First-principles data

Q: What does r²SCAN, quasi-harmonic to first order, at constant pressure, with the electrons' part, if any give for Pm₃Er [P6₃/mmc]?
A: The heat capacity at constant pressure at 300 K (r2SCAN) is 102.4 J/(mol K).

Q: What does r2SCAN give for CaFe₅As₃ [P2₁/m]?
A: The E_above_hull is 41 meV per atom, the energy of cohesion is 4.10 eV per atom, the total density of states (TDOS) at E_F is 0.40 per eV per atom, the bare Sommerfeld coefficient is 8.37 mJ/(mol K²) and the calculated density is 6.62 g/cm3.

Q: What does PBEsol+DMFT give for Re₂VS₄Te₂ [P3m1]?
A: The Sommerfeld coefficient γ is 32.130 mJ/(mol K²).

Q: What does r²SCAN+rVV10 give for Na3Pa2NpSe6 [C2/m]?
A: The E_above_hull is 20 meV per atom, the energy of cohesion is 4.76 eV per atom, the total density of states (TDOS) at E_F is 0.32 per eV per atom, the bare Sommerfeld coefficient is 9.0 mJ/(mol K²), the calculated density is 6.67 g/cm3 and the E_form (SOC) is -1.556 eV per atom.

Task: estimate the r2SCAN result for Sr₃AgPtO₆ [R3̄c].
Answer: E_above_hull 0.0 meV per atom, energy of cohesion 4.80 eV per atom, total density of states (TDOS) at E_F 0.34 per eV per atom, bare Sommerfeld coefficient 8.9 mJ/(mol K²), calculated density 7.01 g/cm3 and E_form (SOC) -1.996 eV per atom

Q: What does a learned potential, harmonic, at constant volume, without any electrons' part, on a structure that the potential relaxed and DFT didn't give for LiPd₂ [R3̄m]?
A: The harmonic vibrational heat capacity at T = 298 K using a machine-learning force field (MLFF) is 67.5 J/(mol K).

Task: estimate the PBEsol+DMFT result for HfTiAu₂ [C2/m] (under uniaxial strain of +3.6% in the [100] direction, other dimensions fixed).
Answer: Sommerfeld coefficient γ 28.516 mJ/(mol K²)

Task: estimate the PBEsol+DMFT result for Nb₂TaSiGe₅ [C2] (biaxially strained by +2.4% in the (001) plane).
Answer: Sommerfeld coefficient γ 11.448 mJ/(mol K²)

Task: estimate the r2SCAN result for Sr₃PtO₆ [R3̄].
Answer: E_above_hull 63 meV per atom, energy of cohesion 4.86 eV per atom, total density of states (TDOS) at E_F 0.61 per eV per atom, bare Sommerfeld coefficient 14.4 mJ/(mol K²), calculated density 5.76 g/cm3 and E_form (SOC) -2.077 eV per atom

Task: estimate the PET-OMat, harmonic, at constant volume, on a structure that the potential relaxed and DFT didn't result for CoPb [P4/nmm].
Answer: harmonic vibrational heat capacity at T = 298 K using a machine-learning force field (MLFF) 48.0 J/(mol K)

Task: estimate the r2SCAN result for anti-CdI2-type Ti₂O.
Answer: lowest optical phonon frequency at Γ (imaginary shown as negative) 171.7 1/cm, mean linear expansion coefficient α at 300 K 7.399 ppm/K, linear thermal expansion coefficient perpendicular to the c axis at 300 K 7.075 ppm/K, c-axis coefficient of thermal expansion (CTE) at 300 K 8.048 ppm/K, average Grüneisen parameter at 300 K 1.542 and heat capacity at 300 K under constant pressure 63.06 J/(mol K)

Task: estimate the r2SCAN result for YNi₂Si [Pnma].
Answer: E_above_hull 1 meV per atom, energy of cohesion 5.24 eV per atom, total density of states (TDOS) at E_F 0.46 per eV per atom, bare Sommerfeld coefficient 4.32 mJ/(mol K²) and calculated density 6.47 g/cm3

Q: What does r2SCAN give for Au2PdGa [Fmmm]?
A: The E_above_hull is 48 meV per atom, the energy of cohesion is 3.73 eV per atom, the total density of states (TDOS) at E_F is 0.31 per eV per atom, the bare Sommerfeld coefficient is 2.92 mJ/(mol K²), the calculated density is 14.52 g/cm3 and the E_form (SOC) is -0.288 eV per atom.

Task: estimate the r²SCAN+rVV10 result for AgMgIn₂Te₄ [Fmm2].
Answer: E_above_hull 90 meV per atom, energy of cohesion 2.98 eV per atom, total density of states (TDOS) at E_F 0.18 per eV per atom, bare Sommerfeld coefficient 3.44 mJ/(mol K²), calculated density 5.31 g/cm3 and E_form (SOC) -0.434 eV per atom

Q: What does PBEsol+DMFT give for KBaRu₂O₆ [Pmmm]?
A: The Sommerfeld coefficient γ is 58.83 mJ/(mol K²).

Q: What does r²SCAN+rVV10 give for K₃GaS₃ [P2₁/c]?
A: The entropy of lattice vibrations at 50 K is 36.4 J/(mol K), the entropy of lattice vibrations at 100 K is 98.0 J/(mol K), the entropy of lattice vibrations at 200 K is 191.8 J/(mol K), the entropy of lattice vibrations at 298 K is 255.5 J/(mol K), the entropy of lattice vibrations at 600 K is 373.1 J/(mol K) and the entropy of lattice vibrations at 1000 K is 461.3 J/(mol K).